Calculated properties

VUO₅ [Pbcm]; r²SCAN+rVV10; unit cell volume (28 atoms) 364.6 Å³
La₆P₅S [C2/m]; MACE-MPA-0 (machine-learned potential); unit-cell volume (Z = 2) 658.2 Å³; volume per atom 27.43 Å³
ZnCd₂S₃ [P3m1]; Stillinger-Weber (force field); cell volume 137.9 Å³; number of formula units Z 1
ZnSc₂GeO₆ [R3]; HSE06; unit cell volume (hexagonal axes, 30 atoms) 324.3 Å³
Pt₅Rh [Cmmm]; r²SCAN+SOC; unit cell volume (Z = 2) 180.5 Å³
plutonium monosilicide [Pnma]; HISS; conventional cell volume (Z = 4) 182.5 Å³
HgZnI4 [P21/m]; vdW-DF-cx; conventional cell volume 453.0 Å³; number of atoms in the cell 12
K2Li2ZrTe4 [C222]; PET-OMat-S+D3(BJ) (machine-learned potential); unit-cell volume (18 atoms) 577.6 Å³; volume per atom 32.09 Å³
CdTlCsBr₄ [Ama2]; PBE; conventional cell volume (28 atoms) 1240 Å³
WCaPb₂O₆ [I4/m]; vdW-DF2; cell volume (Z = 2) 307.2 Å³
rhombohedral CsGeCl3 [R3m]; B3PW91; unit-cell volume (hexagonal axes) 519.8 Å³; number of atoms in the cell 15
GaAl₅NP₃As₂ [Pm]; r2SCAN; unit cell volume (Z = 1) 230.9 Å³